DFT results

Q: What does optB88-vdW give for monoclinic NbWS<sub>2</sub>Se<sub>2</sub> (Cm)?
A: The conventional cell volume is 246.8 Å³, the number of formula units Z is 2 and the volume per atom is 20.56 Å³.

Task: estimate the PET-OMat-S (machine-learned potential) result for orthorhombic Tb<sub>2</sub>MnCo<sub>3</sub>Si<sub>4</sub> (C222).
Answer: cell volume V (Z = 2) 298.8 Å³

Q: What does r²SCAN+rVV10 give for orthorhombic LaSc<sub>26</sub>Bi<sub>13</sub> (Amm2)?
A: The volume of the unit cell (Z = 2) is 1994 Å³.

Q: What does r²SCAN+rVV10 give for orthorhombic YZn<sub>2</sub> (Imma)?
A: The cell volume V is 233.4 Å³ and the number of atoms in the cell is 12.

Task: estimate the SevenNet-0 (machine-learned potential) result for monoclinic SnPbCd<sub>2</sub>SeTe<sub>3</sub> (Pm).
Answer: volume of the unit cell 281.0 Å³ and number of atoms in the cell 8

Task: estimate the r²SCAN+rVV10 result for tetragonal MgHgCd<sub>2</sub>Se<sub>4</sub> (I-42m).
Answer: cell volume V 446.4 Å³ and number of atoms in the cell 16

Q: What does r²SCAN+rVV10 give for trigonal Cs<sub>3</sub>TlCa<sub>2</sub>Cl<sub>9</sub> (P-3m1)?
A: The unit cell volume is 476.8 Å³ and the number of formula units Z is 1.

Task: estimate the PET-MAD-S 1.6 (machine-learned potential) result for tetragonal CGe<sub>2</sub>Pb<sub>4</sub>Si (I-42m).
Answer: volume of the unit cell (16 atoms) 444.8 Å³ and volume per atom 27.80 Å³

Q: What does HSE06 give for orthorhombic TiGaSi (Cmcm)?
A: The conventional cell volume (Z = 4) is 178.2 Å³.

Task: estimate the HSE06 result for cubic Mg<sub>6</sub>ZnAl (Pm-3).
Answer: unit cell volume 166.6 Å³ and number of atoms in the cell 8

Q: What does GGA-PBEsol give for orthorhombic BaCa<sub>3</sub>Se<sub>4</sub> (Cmmm)?
A: The unit cell volume is 444.2 Å³, the number of formula units Z is 2 and the volume per atom is 27.77 Å³.

Q: What does PET-OMat-S+D3(BJ) (machine-learned potential) give for rhombohedral CdZn<sub>5</sub>S<sub>6</sub> (R3m)?
A: The cell volume (hexagonal axes) is 732.4 Å³ and the number of formula units Z is 3.

Q: What does r²SCAN give for monoclinic VPd<sub>8</sub>Cu<sub>2</sub> (C2/m)?
A: The volume of the conventional unit cell is 312.4 Å³ and the number of formula units Z is 2.

Task: estimate the vdW-DF3-opt2 result for tetragonal Cs<sub>2</sub>AgCl<sub>4</sub> (I4/mmm).
Answer: volume of the conventional unit cell 439.3 Å³ and number of formula units Z 2

Task: estimate the r²SCAN result for YCu (Cmcm).
Answer: cell volume 172.3 Å³ and number of atoms in the cell 8

Q: What does r²SCAN give for tetragonal Sr<sub>2</sub>IrCuC (P4/mmm)?
A: The cell volume is 114.3 Å³ and the number of atoms in the cell is 5.

Task: estimate the GGA-PBEsol result for Cu2MnCl4 (I-4).
Answer: unit-cell volume (Z = 2) 298.3 Å³

Q: What does GGA-PBE give for Ge2ZrSnO6 (P4/mmm)?
A: The volume of the unit cell (10 atoms) is 137.0 Å³.

Task: estimate the r²SCAN result for hexagonal Co<sub>6</sub>Si<sub>2</sub>B (P-62m).
Answer: unit cell volume (9 atoms) 90.36 Å³

Q: What does r²SCAN-L give for tetragonal Ti<sub>4</sub>IrCu<sub>3</sub> (P4mm)?
A: The unit cell volume (Z = 1) is 117.0 Å³ and the volume per atom is 14.62 Å³.

Q: What does GGA-PBEsol give for antifluorite K<sub>2</sub>S?
A: The volume of the unit cell (Z = 4) is 396.0 Å³.

Q: What does LDA give for PtNiCuAl3 (P4mm)?
A: The conventional cell volume is 76.27 Å³, the number of formula units Z is 1 and the volume per atom is 12.71 Å³.

Q: What does optB88-vdW give for B3 HfN?
A: The volume of the conventional unit cell (8 atoms) is 117.1 Å³.

Task: estimate the PET-OMat-S (machine-learned potential) result for tetragonal Fe<sub>2</sub>Ru<sub>9</sub>Au (P4/mmm).
Answer: unit-cell volume 163.4 Å³ and number of formula units Z 1